DFT results

CsBi₄F₁₃ (I4̄) by r2SCAN meta-GGA => average partial charge on cesium by Bader partitioning 0.94 e, average partial charge on bismuth by Bader partitioning 2.27 e, average partial charge on fluorine by Bader partitioning -0.77 e